We ran r²SCAN+U+rVV10 on trigonal VBiTlBr$_6$ (P-31c) and found that its mean electron mass is 2.10 electron masses.

When SrCa2Cd3O6 (C2/m) is calculated with GGA-PBEsol, the mean electron mass is 0.27 electron masses.

When monoclinic TmLaS$_3$ (P2$_1$/m) is calculated with r²SCAN, the mean electron mass is 0.50 electron masses.

When orthorhombic GaBaF$_5$ (P2$_1$2$_1$2$_1$) is calculated with r²SCAN, the mean electron mass is 0.59 electron masses.

We ran r²SCAN on La2ZnZrO6 (R-3) and found that its mean electron mass is 2.90 electron masses.

When half-Heusler TiCoSb (F-43m) (+1.5% biaxial strain in the (001) plane) is calculated with AM05 (remark: doubtful), the mean electron mass is 2.28 electron masses.

When monoclinic WCdF$_6$ (C2/m) is calculated with r²SCAN+U+rVV10, the mean electron mass is 20.00 electron masses.

When cubic Ne (neon) (Im-3m) is calculated with rVV10, the mean electron mass is 0.75 electron masses. Experimentally, Ne (solid, Fm-3m) has an electron mass of 0.5 m_e (from Wannier series of CH3I impurity, impurity exciton spectra).

We ran GGA-PBEsol on trigonal MgCa$_2$BaSi$_2$O$_8$ (P-3) and found that its mean electron mass is 0.41 electron masses.

We ran SCAN on monoclinic C$_2$H$_5$O$_3$Re (P2$_1$/c) (remark: doubtful) and found that its mean electron mass is 6.95 electron masses.

We ran r²SCAN+rVV10 on monoclinic SnFBr (P2$_1$/m) and found that its mean electron mass is 0.36 electron masses.

We ran r²SCAN+rVV10 on triclinic Cs$_4$Th$_2$P$_6$S$_{18}$ (P-1) and found that its mean electron mass is 6.10 electron masses.